DFT results

Q: What does DFT-r2SCAN give for ordered Ba0.5Sr0.5TlI3 [R3, #146]?
A: The onset of strong absorption (10 per μm) is 4.181 eV, the reflectance at 589 nm is 12.10 %, the refractive index at 589 nm is 2.067, the extinction coefficient at 589 nm is 0.000, the refractive index at 193 nm is 1.510 and the extinction coefficient at 193 nm is 1.390.

Q: What does MN15-L give for Li4CdN2 [C2/m, #12] ((0001) plane strained biaxially by -2.4%)?
A: The onset of strong absorption (10 per μm) is 2.148 eV, the reflectance at 589 nm is 29.74 %, the refractive index at 589 nm is 3.339, the refractive index at 193 nm is 1.314 and the extinction coefficient at 193 nm is 1.154.

Task: estimate the TPSS result for In3GaAl2As6 [Cm, #8] ((001) plane strained biaxially by +2.4%).
Answer: onset of strong absorption (10 per μm) 1.653 eV, reflectance at 589 nm 42.21 %, refractive index at 589 nm 4.182, extinction coefficient at 589 nm 1.447, refractive index at 193 nm 1.024 and extinction coefficient at 193 nm 2.361

Task: estimate the DFT-r2SCAN result for In2AlP2As [P3m1, #156].
Answer: onset of strong absorption (10 per μm) 2.479 eV, reflectance at 589 nm 31.48 %, refractive index at 589 nm 3.543, extinction coefficient at 589 nm 0.205, refractive index at 193 nm 1.449 and extinction coefficient at 193 nm 2.634